* amorphous SiO₂/largely crystalline HfO₂ with a mixed oxide layer of 50% Cs and 50% Tl: r2SCAN (remark: a learned potential made the glass) threshold shift -1.722 V, added thickness 3.370 Å, energy per cation from its crystalline oxide -1.212 eV
* amorphous SiO2/largely crystalline HfO2 with an oxide layer of 50% Lu and 50% Nb, at 3.6×10¹⁴ cations/cm²: r2SCAN (remark: a learned potential made the glass; this method failed its lab check) threshold shift -0.045 V, added thickness 1.471 Å, energy per cation from its crystalline oxide 0.085 eV
* amorphous SiO2/largely crystalline HfO2 with an oxide layer of 50% Ac and 50% Ce, at 3.6×10¹⁴ cations/cm²: r2SCAN (remark: a learned potential made the glass; this method failed its lab check) threshold shift -0.385 V, added thickness 1.640 Å, energy per cation from its crystalline oxide -0.148 eV